Simulation summary

1. Fe5CuAl6 (Cmmm): r2SCAN meta-GGA density of electronic states at ε_F 0.28 per eV per atom
2. zincite (ZnO), hydrogen–vacancy complex (Hᵢ–V_O): PBE0 (remark: the atom fills the vacancy) E(3+/+) - E_VBM 1.24 eV
3. Ag2GeO4 (Fddd): r2SCAN meta-GGA electron band mass 0.99 m_0
4. monoclinic Dy₄UC₄ (C2/m): r2SCAN meta-GGA (remark: 4f moments left out; the magnetic order is undecided) maximum magnetic moment on an individual atom 0.10 μ_B, saturation magnetization 0.04 T, modulus of the electron spin polarization P(E_F) 30 %